Calculated properties

Q: What does r²SCAN give for orthorhombic V2RuIr5 (Amm2)?
A: The distance to the convex hull is 0.0 meV per atom, the cohesive energy per atom is 6.91 eV/atom, the DOS at the Fermi level is 0.48 per eV per atom, the Sommerfeld constant without mass enhancement is 9.12 mJ/(mol K²), the crystal density is 17.62 g/cm³ and the ΔEf with SOC is -0.506 eV/atom.

Task: estimate the r²SCAN result for amorphous Fe56B24Ti20 (remark: a learned potential made the glass).
Answer: lattice vibrational entropy at 300 K 2.87 k_B per atom and zero-point energy 51.9 meV per atom

Q: What does r²SCAN, harmonic give for Hf3Si2 (P4/mbm)?
A: The r2SCAN vibrational entropy at 298 K is 150.0 J/(mol K), the max. phonon frequency at q = 0 (r2SCAN, without NAC) is 418 cm-1, the largest imaginary phonon frequency (r2SCAN, given as negative, 0 if none) is 0 cm-1, the r2SCAN wavenumber of the lowest Γ-point optical phonon (negative when imaginary) is 101 cm-1, the centre of gravity of the r²SCAN vibrational density of states is 206 cm-1 and the r2SCAN-calculated energy of zero-point motion is 38.3 meV per atom.

Task: estimate the r²SCAN result for BaAuZn2 (Cmcm).
Answer: distance to the convex hull 58 meV per atom, cohesive energy per atom 2.53 eV/atom, DOS at the Fermi level 0.51 per eV per atom, Sommerfeld constant without mass enhancement 4.80 mJ/(mol K²), crystal density 7.82 g/cm³ and ΔEf with SOC -0.443 eV/atom

Task: estimate the PBEsol+DMFT result for cubic Co2LiSn (Fm-3m) (keeping the Co2FeSn lattice).
Answer: coefficient of the T-linear term in the electronic heat capacity 8.360 mJ/(mol K²)

Q: What does r²SCAN+U+rVV10 give for tetragonal Tl3Cr2Cl7 (I4/mmm)?
A: The distance to the convex hull is 22 meV per atom, the DOS at the Fermi level is 0.16 per eV per atom, the Sommerfeld constant without mass enhancement is 4.6 mJ/(mol K²), the crystal density is 5.22 g/cm³ and the ΔEf with SOC is -1.210 eV/atom.

Task: estimate the r²SCAN+DMFT at 600 K with a fixed double counting result for cubic Ti2CrMn (Fm-3m) (double counting: fixed, bands: r2scan, kelvin: 600).
Answer: magnetic-ion contribution to the states at the poorer edge of the DMFT gap (0 if there is no gap or a wide band sets it) 0.00 % and electronic heat capacity coefficient by DMFT 34.4 mJ/(mol K²)

Q: What does r²SCAN give for BaAgAu4Sn2 (R-3m)?
A: The distance to the convex hull is 86 meV per atom, the cohesive energy per atom is 3.48 eV/atom, the DOS at the Fermi level is 0.24 per eV per atom, the Sommerfeld constant without mass enhancement is 4.56 mJ/(mol K²), the crystal density is 11.14 g/cm³ and the ΔEf with SOC is -0.332 eV/atom.

Task: estimate the r²SCAN+rVV10 result for tetragonal KPb2Cl6 (P42/mnm).
Answer: distance to the convex hull 111 meV per atom, cohesive energy per atom 3.09 eV/atom, DOS at the Fermi level 0.28 per eV per atom, Sommerfeld constant without mass enhancement 6.03 mJ/(mol K²), crystal density 3.77 g/cm³ and ΔEf with SOC -1.355 eV/atom

Task: estimate the r²SCAN result for La4Ti3O12 (R-3).
Answer: phonon entropy at 50 K 32 J/(mol K), phonon entropy at 100 K 108 J/(mol K), phonon entropy at 200 K 270 J/(mol K), phonon entropy at 298 K 407 J/(mol K), phonon entropy at 600 K 699 J/(mol K) and phonon entropy at 1000 K 931 J/(mol K)

Task: estimate the r²SCAN result for tetragonal Zr2TiAuN (P4/mmm).
Answer: distance to the convex hull 35 meV per atom, cohesive energy per atom 5.97 eV/atom, DOS at the Fermi level 0.44 per eV per atom, Sommerfeld constant without mass enhancement 5.20 mJ/(mol K²), crystal density 8.93 g/cm³ and ΔEf with SOC -1.131 eV/atom

Task: estimate the a learned potential, harmonic, on a structure that the potential relaxed and DFT didn't result for monoclinic HfZr2TiPt4 (Pm).
Answer: MLIP ratio of the top to the bottom of the first phonon gap (1 if gapless) 1, zero-point energy from a machine-learned potential 25.7 meV per atom and S_vib (298 K, MLIP) 303.2 J/(mol K)

Q: What does r²SCAN+rVV10 give for hexagonal SrIn2As2 (P63/mmc)?
A: The Cv (T = 50 K) is 51.0 J/(mol K), the Cv (T = 100 K) is 92.5 J/(mol K), the Cv (T = 200 K) is 115.0 J/(mol K), the Cv (T = 298 K) is 120.0 J/(mol K), the Cv (T = 600 K) is 123.5 J/(mol K) and the Cv (T = 1000 K) is 124.5 J/(mol K).

Q: What does PBEsol+DMFT give for tetragonal PdCoIn4 (P4/mmm)?
A: The coefficient of the T-linear term in the electronic heat capacity is 11.154 mJ/(mol K²).

Task: estimate the r²SCAN result for rhombohedral CaPt5As (R-3).
Answer: distance to the convex hull 26 meV per atom, cohesive energy per atom 5.36 eV/atom, DOS at the Fermi level 0.55 per eV per atom, Sommerfeld constant without mass enhancement 9.10 mJ/(mol K²), crystal density 14.9 g/cm³ and ΔEf with SOC -0.564 eV/atom

Task: estimate the r²SCAN result for cubic Sc3Zn3C (Fd-3m).
Answer: distance to the convex hull 0.0 meV per atom, cohesive energy per atom 4.01 eV/atom, DOS at the Fermi level 0.45 per eV per atom, Sommerfeld constant without mass enhancement 7.49 mJ/(mol K²) and crystal density 5.11 g/cm³

Task: estimate the r²SCAN result for tetragonal SrMg6Ge2 (P4/mmm).
Answer: distance to the convex hull 51 meV per atom, cohesive energy per atom 2.48 eV/atom, DOS at the Fermi level 0.30 per eV per atom, Sommerfeld constant without mass enhancement 6.30 mJ/(mol K²) and crystal density 3.02 g/cm³

Q: What does r²SCAN give for Sr2Ir3Sn5 (Ibam)?
A: The distance to the convex hull is 29 meV per atom, the cohesive energy per atom is 4.65 eV/atom, the DOS at the Fermi level is 0.43 per eV per atom, the Sommerfeld constant without mass enhancement is 10.2 mJ/(mol K²), the crystal density is 9.67 g/cm³ and the ΔEf with SOC is -0.511 eV/atom.

Task: estimate the r²SCAN+rVV10 result for orthorhombic Ag2ScAlSe4 (Pmn21).
Answer: Cv (T = 50 K) 81.6 J/(mol K), Cv (T = 100 K) 133.6 J/(mol K), Cv (T = 200 K) 174.4 J/(mol K), Cv (T = 298 K) 187.2 J/(mol K), Cv (T = 600 K) 196.0 J/(mol K) and Cv (T = 1000 K) 198.4 J/(mol K)

Q: What does r²SCAN+rVV10 give for NaCl-type HoPo (remark: 4f levels left out)?
A: The DOS at the Fermi level is 0.64 per eV per atom, the Sommerfeld constant without mass enhancement is 3.00 mJ/(mol K²), the crystal density is 10.21 g/cm³, the ΔEf with SOC is -0.962 eV/atom and the N(EF) with SOC is 0.64 per eV per atom.

Task: estimate the PBEsol result for tetragonal AuPd2In (P4/mmm).
Answer: lowest zone-center optical phonon frequency (negative if imaginary) 100.7 cm-1, average linear thermal expansion coefficient at 300 K 12.55 10⁻⁶/K, macroscopic Grüneisen parameter at 300 K 2.545, heat capacity Cp at 300 K 100.00 J/(mol K) and absolute entropy at 298.15 K 160.64 J/(mol K)

Task: estimate the r²SCAN, harmonic result for orthorhombic Ti3B4 (Immm).
Answer: r2SCAN vibrational entropy at 298 K 80.5 J/(mol K), max. phonon frequency at q = 0 (r2SCAN, without NAC) 837 cm-1, largest imaginary phonon frequency (r2SCAN, given as negative, 0 if none) 0 cm-1, r2SCAN wavenumber of the lowest Γ-point optical phonon (negative when imaginary) 270 cm-1, centre of gravity of the r²SCAN vibrational density of states 481 cm-1 and r2SCAN-calculated energy of zero-point motion 89.5 meV per atom

Task: estimate the PBEsol+DMFT result for tetragonal LaNiSiN (P4/nmm).
Answer: coefficient of the T-linear term in the electronic heat capacity 4.440 mJ/(mol K²)

Q: What does r²SCAN give for tetragonal Sc3PdGa2 (P4/mmm)?
A: The distance to the convex hull is 16 meV per atom, the cohesive energy per atom is 4.39 eV/atom, the DOS at the Fermi level is 0.37 per eV per atom, the Sommerfeld constant without mass enhancement is 5.28 mJ/(mol K²) and the crystal density is 5.72 g/cm³.

Task: estimate the PET-OMAD-S (machine-learned potential) result for trigonal ScAgTe2 (P-3m1).
Answer: lowest zone-center optical phonon frequency (negative if imaginary) 67.33 cm-1, average linear thermal expansion coefficient at 300 K 19.35 10⁻⁶/K, α⊥c(300 K) 7.153 10⁻⁶/K, linear thermal expansion coefficient parallel to the c axis at 300 K 43.75 10⁻⁶/K, macroscopic Grüneisen parameter at 300 K 2.092 and heat capacity Cp at 300 K 100.56 J/(mol K)

Task: estimate the r²SCAN result for CaLa2PdIn3Ge2 (Amm2).
Answer: distance to the convex hull 1 meV per atom, cohesive energy per atom 4.03 eV/atom, DOS at the Fermi level 0.37 per eV per atom, Sommerfeld constant without mass enhancement 7.92 mJ/(mol K²) and crystal density 6.89 g/cm³

Q: What does r²SCAN+rVV10 give for hexagonal K4Na2SbAs (P-6m2)?
A: The Cv (T = 50 K) is 100.8 J/(mol K), the Cv (T = 100 K) is 162.4 J/(mol K), the Cv (T = 200 K) is 188.8 J/(mol K), the Cv (T = 298 K) is 194.4 J/(mol K), the Cv (T = 600 K) is 198.4 J/(mol K) and the Cv (T = 1000 K) is 199.2 J/(mol K).

Task: estimate the r²SCAN, harmonic result for trigonal Ca3Al3NbSi2O14 (P321) (element: Ca).
Answer: r2SCAN-calculated energy of zero-point motion 82.4 meV per atom, r2SCAN vibrational entropy at 298 K 382 J/(mol K), Ca phonon band center from r2SCAN 193 cm-1, r²SCAN average force constant of calcium 108 N/m, square root of the one-axis MSD of calcium atoms at 0 K calculated with the r²SCAN functional 0.0518 Å and square root of the one-axis MSD of calcium atoms at 298 K calculated with the r²SCAN functional 0.097 Å

Task: estimate the PBEsol+DMFT result for hexagonal Zr6RuGa2 (P-62m).
Answer: coefficient of the T-linear term in the electronic heat capacity 23.742 mJ/(mol K²)

Task: estimate the r²SCAN result for tetragonal ordered IrGa0.8Al0.2 (P4/mmm).
Answer: distance to the convex hull 12 meV per atom, cohesive energy per atom 5.61 eV/atom, DOS at the Fermi level 0.36 per eV per atom, Sommerfeld constant without mass enhancement 1.68 mJ/(mol K²), crystal density 15.27 g/cm³ and ΔEf with SOC -0.520 eV/atom

Q: What does r²SCAN+rVV10 give for orthorhombic AtCl3 (Cmc21)?
A: The phonon entropy at 50 K is 36.4 J/(mol K), the phonon entropy at 100 K is 78.0 J/(mol K), the phonon entropy at 200 K is 134.8 J/(mol K), the phonon entropy at 298 K is 172.0 J/(mol K), the phonon entropy at 600 K is 240.0 J/(mol K) and the phonon entropy at 1000 K is 290.4 J/(mol K).

Q: What does r²SCAN give for monoclinic PdAu4Zn (C2/m)?
A: The distance to the convex hull is 53 meV per atom, the cohesive energy per atom is 3.37 eV/atom, the DOS at the Fermi level is 0.31 per eV per atom, the Sommerfeld constant without mass enhancement is 4.44 mJ/(mol K²), the crystal density is 16.12 g/cm³ and the ΔEf with SOC is -0.160 eV/atom.